First-principles data

According to BLYP, Heusler Ru₂MnSi has a local spin moment on Mn of 2.99 μ_B.